First-principles data

Pt3Tl2Pb [P6/mmm] was studied in r²SCAN+rVV10, where its spin polarization of the current (negative for minority spin) equals 0.0 %, its rms Fermi velocity equals 7.11 10⁵ m/s, its minimum plasma frequency over all directions equals 3.96 eV, its ρλ equals 12.8 10⁻¹⁶ Ω m², its ρλ figure of merit along the optimum axis equals 7.3 10⁻¹⁶ Ω m² and its worst-axis ρλ product equals 20.4 10⁻¹⁶ Ω m². Co$_2$CsAs$_2$ [I4/mmm] was studied in r2SCAN, where its spin polarization of the current (negative for minority spin) equals 0.0 %. RhSe$_3$ [C2/m] was studied in r²SCAN+D4, where its spin polarization of the current (negative for minority spin) equals 0.0 %, its rms Fermi velocity equals 3.43 10⁵ m/s, its minimum plasma frequency over all directions equals 0.75 eV, its maximum plasma energy ħω_p equals 2.11 eV, its ρλ equals 71.6 10⁻¹⁶ Ω m² and its ρλ figure of merit along the optimum axis equals 45.0 10⁻¹⁶ Ω m². Within r2SCAN, CsRh3S6 [P-31m] is found to have a spin polarization of the current (negative for minority spin) of 0.0 %, a max. eigenvalue of the ω$_p$ tensor of 1.90 eV, a ρλ of 38.2 10⁻¹⁶ Ω m², a ρλ figure of merit along the optimum axis of 25.5 10⁻¹⁶ Ω m² and an rms Fermi velocity of 1.74 10⁵ m/s. RuCoY$_2$I [P6$_3$mc] was studied in r²SCAN+rVV10, where its spin polarization of the current (negative for minority spin) equals -36 %, its rms Fermi velocity equals 2.83 10⁵ m/s, its minimum plasma frequency over all directions equals 1.22 eV, its ρλ equals 46.5 10⁻¹⁶ Ω m², its ρλ figure of merit along the optimum axis equals 36.9 10⁻¹⁶ Ω m² and its worst-axis ρλ product equals 96.5 10⁻¹⁶ Ω m². TaHfB$_4$ [P6/mmm] was studied in r2SCAN, where its spin polarization of the current (negative for minority spin) equals 0.0 %, its minimum plasma frequency over all directions equals 7.07 eV, its max. eigenvalue of the ω$_p$ tensor equals 7.66 eV, its ρλ equals 9.0 10⁻¹⁶ Ω m², its ρλ figure of merit along the optimum axis equals 8.6 10⁻¹⁶ Ω m² and its worst-axis ρλ product equals 9.9 10⁻¹⁶ Ω m². Within r²SCAN+rVV10, MoP$_2$ [Cmc2$_1$] is found to have a spin polarization of the current (negative for minority spin) of 0.0 %, an rms Fermi velocity of 3.82 10⁵ m/s, a minimum plasma frequency over all directions of 1.82 eV, a ρλ of 48.6 10⁻¹⁶ Ω m², a ρλ figure of merit along the optimum axis of 35.0 10⁻¹⁶ Ω m² and a worst-axis ρλ product of 94.0 10⁻¹⁶ Ω m². Dy$_2$SiTe [R-3m] was studied in r2SCAN, where its spin polarization of the current (negative for minority spin) equals 0.0 %. Pt3Te2 [R-3m] was studied in r2SCAN, where its spin polarization of the current (negative for minority spin) equals 0.0 %, its minimum plasma frequency over all directions equals 4.54 eV, its max. eigenvalue of the ω$_p$ tensor equals 6.13 eV, its ρλ equals 11.6 10⁻¹⁶ Ω m², its ρλ figure of merit along the optimum axis equals 10.1 10⁻¹⁶ Ω m² and its worst-axis ρλ product equals 16.4 10⁻¹⁶ Ω m². Within r2SCAN, Cd$_4$Zr$_3$Sc [I4/mmm] is found to have a spin polarization of the current (negative for minority spin) of 0.0 %, a minimum plasma frequency over all directions of 1.37 eV, a max. eigenvalue of the ω$_p$ tensor of 2.02 eV, a ρλ of 42.4 10⁻¹⁶ Ω m², a ρλ figure of merit along the optimum axis of 35.2 10⁻¹⁶ Ω m² and a worst-axis ρλ product of 71.8 10⁻¹⁶ Ω m². Within r2SCAN, Al$_2$Th$_2$C$_3$ [Pnnm] is found to have a spin polarization of the current (negative for minority spin) of 0.0 %, a minimum plasma frequency over all directions of 0.29 eV, a max. eigenvalue of the ω$_p$ tensor of 0.63 eV, a ρλ of 393.0 10⁻¹⁶ Ω m², a ρλ figure of merit along the optimum axis of 252.9 10⁻¹⁶ Ω m² and a worst-axis ρλ product of 885.0 10⁻¹⁶ Ω m². Th$_4$Si$_3$Te$_2$ [P-3m1] was studied in r2SCAN, where its spin polarization of the current (negative for minority spin) equals 0.0 %, its minimum plasma frequency over all directions equals 0.63 eV, its max. eigenvalue of the ω$_p$ tensor equals 4.36 eV, its ρλ equals 23.3 10⁻¹⁶ Ω m², its ρλ figure of merit along the optimum axis equals 15.8 10⁻¹⁶ Ω m² and its worst-axis ρλ product equals 525.5 10⁻¹⁶ Ω m². PdYGe$_2$ [Immm] was studied in r2SCAN, where its spin polarization of the current (negative for minority spin) equals 0.0 %, its minimum plasma frequency over all directions equals 2.58 eV, its max. eigenvalue of the ω$_p$ tensor equals 4.34 eV, its ρλ equals 21.4 10⁻¹⁶ Ω m², its ρλ figure of merit along the optimum axis equals 16.0 10⁻¹⁶ Ω m² and its worst-axis ρλ product equals 35.9 10⁻¹⁶ Ω m². GaCa [Cmcm] was studied in r2SCAN, where its spin polarization of the current (negative for minority spin) equals 0.0 %. Within r2SCAN, TaCaN$_2$ [P6$_3$/mmc] is found to have a spin polarization of the current (negative for minority spin) of 0.0 %. Ru$_3$YSi$_2$ [P6/mmm] was studied in r2SCAN, where its spin polarization of the current (negative for minority spin) equals 14 %, its minimum plasma frequency over all directions equals 2.94 eV, its max. eigenvalue of the ω$_p$ tensor equals 8.02 eV, its ρλ equals 11.2 10⁻¹⁶ Ω m², its ρλ figure of merit along the optimum axis equals 5.4 10⁻¹⁶ Ω m² and its worst-axis ρλ product equals 24.2 10⁻¹⁶ Ω m². PdTe$_2$ [P-3m1] was studied in r²SCAN+rVV10, where its spin polarization of the current (negative for minority spin) equals 0.0 %, its rms Fermi velocity equals 7.84 10⁵ m/s, its minimum plasma frequency over all directions equals 5.17 eV, its ρλ equals 13.7 10⁻¹⁶ Ω m², its ρλ figure of merit along the optimum axis equals 13.0 10⁻¹⁶ Ω m² and its worst-axis ρλ product equals 15.2 10⁻¹⁶ Ω m². Within r2SCAN, NiBaS$_2$ [P4/nmm] is found to have a spin polarization of the current (negative for minority spin) of 0.0 %, a minimum plasma frequency over all directions of 0.84 eV, a max. eigenvalue of the ω$_p$ tensor of 1.70 eV, a ρλ of 60.3 10⁻¹⁶ Ω m², a ρλ figure of merit along the optimum axis of 47.8 10⁻¹⁶ Ω m² and a worst-axis ρλ product of 126.5 10⁻¹⁶ Ω m². Within r2SCAN, CsRh2S2 [I4/mmm] is found to have a spin polarization of the current (negative for minority spin) of 17 %, a minimum plasma frequency over all directions of 1.75 eV, a max. eigenvalue of the ω$_p$ tensor of 4.30 eV, a ρλ of 15.5 10⁻¹⁶ Ω m², a ρλ figure of merit along the optimum axis of 11.2 10⁻¹⁶ Ω m² and a worst-axis ρλ product of 62.2 10⁻¹⁶ Ω m². Within r2SCAN, PtIr$_3$B [P3m1] is found to have a spin polarization of the current (negative for minority spin) of 0.0 %, a minimum plasma frequency over all directions of 3.94 eV, a max. eigenvalue of the ω$_p$ tensor of 6.85 eV, a ρλ of 7.4 10⁻¹⁶ Ω m², a ρλ figure of merit along the optimum axis of 6.0 10⁻¹⁶ Ω m² and a worst-axis ρλ product of 13.8 10⁻¹⁶ Ω m². Within r²SCAN+rVV10, Y$_3$CI$_4$ [C2/m] is found to have a spin polarization of the current (negative for minority spin) of 0.0 %, an rms Fermi velocity of 3.75 10⁵ m/s, a minimum plasma frequency over all directions of 0.32 eV, a ρλ of 70.4 10⁻¹⁶ Ω m², a ρλ figure of merit along the optimum axis of 24.4 10⁻¹⁶ Ω m² and a maximum plasma energy ħω_p of 2.79 eV. Within r2SCAN, Au$_7$K$_4$Ge$_2$ [R-3m] is found to have a spin polarization of the current (negative for minority spin) of 0.0 %, a minimum plasma frequency over all directions of 2.20 eV, a max. eigenvalue of the ω$_p$ tensor of 3.20 eV, a ρλ of 42.7 10⁻¹⁶ Ω m², a ρλ figure of merit along the optimum axis of 29.7 10⁻¹⁶ Ω m² and a worst-axis ρλ product of 54.7 10⁻¹⁶ Ω m². Within r2SCAN, CdRhLa [P-62m] is found to have a spin polarization of the current (negative for minority spin) of 0.0 %, a minimum plasma frequency over all directions of 3.26 eV, a max. eigenvalue of the ω$_p$ tensor of 3.53 eV, a ρλ of 20.8 10⁻¹⁶ Ω m², a ρλ figure of merit along the optimum axis of 18.8 10⁻¹⁶ Ω m² and a worst-axis ρλ product of 22.0 10⁻¹⁶ Ω m². Within PBEsol, PbRh$_3$CsS$_2$ [R-3m] is found to have a spin polarization of the current (negative for minority spin) of 0.0 % and an intermediate-to-minimum plasma frequency ratio of 4.5.